First-principles data

Ge(110)–Sc2Sb interface by DFT (r2SCAN) → interface energy -0.36 J/m²
ZnSe(001)–Rh3Se8 interface by DFT (r2SCAN) → interface energy 0.83 J/m²
Mo3Si on SiGe(110) by DFT (r2SCAN) → interface energy 1.38 J/m²
diamond(111)–Rh interface by DFT (r2SCAN) → interface energy 3.33 J/m²
SiGe(110)–TaSi2 interface by DFT (r2SCAN) → interface energy 1.61 J/m²
NiSi on Si(001), with segregated S by DFT (r2SCAN) → interface energy 1.24 J/m²
InAlP2(001)–CuGa2 interface by DFT (r2SCAN) → interface energy 0.55 J/m²
Ge(110)–Nb2AlC interface by DFT (r2SCAN) → interface energy 0.50 J/m²
Mg2Au on InP(001) by DFT (r2SCAN) → interface energy 0.34 J/m²
SiGe(100)–ZrC interface by DFT (r2SCAN) → interface energy 1.03 J/m²
c-BN(110)–Ta2C interface by DFT (r2SCAN) → interface energy 3.09 J/m²
c-BN(001)–TiOs interface by DFT (r2SCAN) → interface energy 3.46 J/m²
Si(111)–VH2 interface by DFT (r2SCAN) → interface energy 0.93 J/m²
GaSb(100)–PtGe interface by DFT (r2SCAN) → interface energy 0.40 J/m²
GaN(000-1)–NiGa interface by DFT (r2SCAN) → interface energy 1.18 J/m²
AlP(110)–GdSi interface by DFT (r2SCAN) → interface energy -0.531 J/m²
Ga2AsSb(001)–MoIr interface by DFT (r2SCAN) → interface energy 0.99 J/m²
AlGaSb2(110)–Tb interface by DFT (r2SCAN) → interface energy -2.21 J/m²
ErSi on Si(110), with segregated Y by DFT (r2SCAN) → interface energy 0.44 J/m²
GaN(0001)–Y3Ge5 interface by DFT (r2SCAN) → interface energy 0.98 J/m²
AlN(0001)–YRh2 interface by DFT (r2SCAN) → interface energy 1.62 J/m²
α-FeSi2 on N-terminated diamond(001) by DFT (r2SCAN) → interface energy 2.38 J/m²
GaN(0001)–ZrZn2 interface by DFT (r2SCAN) → interface energy -0.62 J/m²
Ga on GaP(001) by DFT (r2SCAN) → interface energy 0.767 J/m²
3C-SiC(100)–YPd3 interface by DFT (r2SCAN) → interface energy 0.98 J/m²
Si(100)–La5Si3 interface, with Sb segregated at the interface by DFT (r2SCAN) → interface energy -0.11 J/m²
H-terminated diamond(100)–Ti3Ga interface by DFT (r2SCAN) → interface energy 1.93 J/m²
Si(110)–IrO2 interface by DFT (r2SCAN) → interface energy -6.11 J/m²
Si(110)–TaSn2 interface by DFT (r2SCAN) → interface energy 0.95 J/m²
TiCu2Al on β-Ga2O3(100) by DFT (r2SCAN) → interface energy -1.36 J/m²
Si(110)–PdSi interface, with In segregated at the interface by DFT (r2SCAN) → interface energy 0.93 J/m²
InAs(100)–NiSi2 interface by DFT (r2SCAN) → interface energy 0.99 J/m²